1. hexagonal PdSrAs (No. 194): PET-OMAD-S (machine-learned potential) (remark: without LO-TO splitting) top zone-centre optical mode 232 cm⁻¹
2. tetragonal Ga₂Ti₆C (No. 123): r2SCAN (remark: without LO-TO splitting) top zone-centre optical mode 704 cm⁻¹
3. orthorhombic SrN₆ (No. 70), under 2.5 GPa pressure: HSE06 (remark: without LO-TO splitting) top zone-centre optical mode 2243 cm⁻¹
4. Hg4ZnS4Se (R3m): Stillinger-Weber (force field) (remark: without LO-TO splitting) top zone-centre optical mode 406 cm⁻¹
5. tetragonal Pt₄Ru₂Sc₃Zr₃ (No. 139): PBEsol (remark: without LO-TO splitting) top zone-centre optical mode 268 cm⁻¹
6. orthorhombic Ir₂CoScB₂ (No. 66), +2% biaxial strain in (010), no Poisson relaxation: r2SCAN (remark: without LO-TO splitting) top zone-centre optical mode 771 cm⁻¹
7. tetragonal TiAlAgSe₄ (No. 82): PET-OMAD-S (machine-learned potential) (remark: without LO-TO splitting) top zone-centre optical mode 346 cm⁻¹
8. rhombohedral In₂Zn₂S₅ (No. 160): r²SCAN+rVV10 (remark: without LO-TO splitting) top zone-centre optical mode 401 cm⁻¹
9. tetragonal Nb₂TiN (No. 129): PBEsol (remark: without LO-TO splitting) top zone-centre optical mode 628 cm⁻¹
10. monoclinic TaBiBa₂S₆ (No. 12): r²SCAN+rVV10 (remark: has imaginary modes; without LO-TO splitting) top zone-centre optical mode 415 cm⁻¹
11. trigonal ordered Ga₀.₇₅Al₀.₂₅P₀.₅Sb₀.₅ (No. 156), ε_[112̄0] = -1%, uniaxial: r2SCAN (remark: without LO-TO splitting) top zone-centre optical mode 429 cm⁻¹
12. Mg2BN2Br (C2/c): r2SCAN (remark: without LO-TO splitting) top zone-centre optical mode 1758 cm⁻¹